First-principles data

Calculations on W8AlC3 (No. 89) with MS-PBEl yield a density of states within about 0.4 eV of the Fermi level of 0.498 states/eV per atom.

With r2SCAN+SOC, we obtain for Eu2NiPdZn2Al4 (Amm2) a density of states within about 0.4 eV of the Fermi level of 1.324 states/eV per atom, a largest spin moment on one atom of 6.394 μB and a largest orbital moment on one atom, in size of 0.475 μB.

Calculations on substitutional In on the Ga site (next to 8 Ga and 4 La) in LaScGa6 (No. 123) (1 in 24) with DFT-r2SCAN yield a density of states within about 0.4 eV of the Fermi level of 0.417 states/eV per atom.

With DFT-HSE06, we obtain for Ca3Ni8In (No. 160) a density of states within about 0.4 eV of the Fermi level of 0.491 states/eV per atom.

With DFT-r2SCAN, we obtain for PdAuAl2 (No. 12) a density of states within about 0.4 eV of the Fermi level of 0.308 states/eV per atom and an energy relative to the P-3m1 structure of -100.6 meV/atom.

With WC, we obtain for substitutional Pd on the Ni site in Mn4NiAuN2 (No. 187) (1 in 4) a density of states within about 0.4 eV of the Fermi level of 0.643 states/eV per atom, a spin polarisation near the Fermi level of -26.05 %, a net spin moment of the cell of 46.56 μB and a largest spin moment on one atom of 3.029 μB.

With DFT-r2SCAN, we obtain for La3SnO2 (No. 69) a density of states within about 0.4 eV of the Fermi level of 0.404 states/eV per atom.

With DFT-r2SCAN, we obtain for Fe13Ge3 (No. 221) (-0.75% uniaxial strain along [110]) a density of states within about 0.4 eV of the Fermi level of 0.634 states/eV per atom, a spin polarisation near the Fermi level of -44.47 %, a largest spin moment on one atom of 2.884 μB, an energy relative to the unstrained cell of -0.031 meV/atom and a uniaxial stress, positive in tension of -0.044 GPa.

Calculations on YNi11Si (No. 12) with r2SCAN+rVV10 yield a density of states within about 0.4 eV of the Fermi level of 0.995 states/eV per atom, a spin polarisation near the Fermi level of -57.58 % and a largest spin moment on one atom of 0.665 μB.

Calculations on the neutral Ca vacancy (site 2 of 2) in Ca3YHf2As6 (No. 12) (36-atom cell) with HSE12s yield a density of states within about 0.4 eV of the Fermi level of 0.317 states/eV per atom.

With DFT-HSE06, we obtain for LaTi2PdRh (No. 42) a density of states within about 0.4 eV of the Fermi level of 0.693 states/eV per atom and an energy of mixing from LaTi2Rh2 and LaTi2Pd2 in the I4/mmm structure of -16.83 meV/atom.

With DFT-PBEsol, we obtain for the neutral Se vacancy (site 2 of 3) in Cu3SbSe4 (No. 31) (32-atom cell) a density of states within about 0.4 eV of the Fermi level of 0.388 states/eV per atom.

Calculations on Ag4Zn3 (I4/mmm) with DFT-HSE06 (remark: doubtful) yield a density of states within about 0.4 eV of the Fermi level of 0.251 states/eV per atom.

With DFT-HSE06, we obtain for LaZrCo2SiGe (No. 10) (1 + 1 superlattice) a density of states within about 0.4 eV of the Fermi level of 0.416 states/eV per atom.

With TM, we obtain for CuClI (No. 1) (P1 order with 50% unlike pairs) a density of states within about 0.4 eV of the Fermi level of 0.527 states/eV per atom.

Calculations on BaSr2Cu (No. 160) with r2SCAN+SOC yield a density of states within about 0.4 eV of the Fermi level of 1.005 states/eV per atom.

With WC, we obtain for a neutral Sc-on-Ir antisite in Sc2IrCu (P4/mmm) (32-atom cell) a density of states within about 0.4 eV of the Fermi level of 0.745 states/eV per atom.

With DFT (LDA), we obtain for Y3Cu4Ge4 (No. 71) (remark: doubtful: the average over energy may be far from the value at the Fermi level itself, and can even change the other way) a density of states within about 0.4 eV of the Fermi level of 0.244 states/eV per atom.

Calculations on substitutional Mg on the Ti site (site 1 of 3) in NbTi5C6 (No. 164) (1 in 20) with r2SCAN+D3(BJ) yield a density of states within about 0.4 eV of the Fermi level of 0.189 states/eV per atom.

Calculations on Ca2AuGa (No. 225) with HSE12s yield a density of states within about 0.4 eV of the Fermi level of 0.501 states/eV per atom.

With DFT-r2SCAN, we obtain for substitutional Se on the P site in Cr4GeC2P (No. 187) (1 in 4) a density of states within about 0.4 eV of the Fermi level of 0.605 states/eV per atom, a spin polarisation near the Fermi level of 38.35 %, a net spin moment of the cell of 34.53 μB and a largest spin moment on one atom of 2.219 μB.

With TASK, we obtain for Ba3Ag3Cd2InGe6 (No. 22) (+3.38% shear strain between [010] and [100]) a density of states within about 0.4 eV of the Fermi level of 0.221 states/eV per atom.

Calculations on the neutral La vacancy in LaYBC2 (No. 107) (25-atom cell) with r2SCAN+SOC yield a density of states within about 0.4 eV of the Fermi level of 0.229 states/eV per atom.

With SG4, we obtain for substitutional Ti on the Ta site (site 2 of 3) in Ta3Nb2VC6 (No. 156) (1 in 12) (remark: doubtful: the result may owe much to the strain of another method's geometry) a density of states within about 0.4 eV of the Fermi level of 0.367 states/eV per atom.

With DFT (LDA), we obtain for Ba2Pt3ZnSi4 (No. 115) a density of states within about 0.4 eV of the Fermi level of 0.477 states/eV per atom.

Calculations on the neutral Pd vacancy in Ir2PdSi2 (No. 127) (40-atom cell) with DFT-PBEsol yield a density of states within about 0.4 eV of the Fermi level of 0.324 states/eV per atom.

With DFT-r2SCAN, we obtain for substitutional Pd on the Cu site (next to 3 Cu and 3 Si) in Ca2Cu4SiGe (No. 164) (1 in 16) a density of states within about 0.4 eV of the Fermi level of 0.352 states/eV per atom.

Calculations on substitutional Hf on the Ca site in CaRuPd2Ga4 (No. 166) (1 in 4) with r2SCAN+SOC yield a density of states within about 0.4 eV of the Fermi level of 0.372 states/eV per atom.

Calculations on GeSi4C2 (No. 160) with DFT-HSE06 yield a density of states within about 0.4 eV of the Fermi level of 0.130 states/eV per atom.

With N12, we obtain for CaZrN2 (Imma) a density of states within about 0.4 eV of the Fermi level of 0.141 states/eV per atom.

With vdW-DF-C09, we obtain for Sn3Hg3Se2Te4 (No. 12) (C2/m order with 33% unlike pairs) a density of states within about 0.4 eV of the Fermi level of 0.373 states/eV per atom.

With r2SCAN+SOC, we obtain for BaZnCu2 (No. 12) (remark: doubtful) a density of states within about 0.4 eV of the Fermi level of 0.505 states/eV per atom.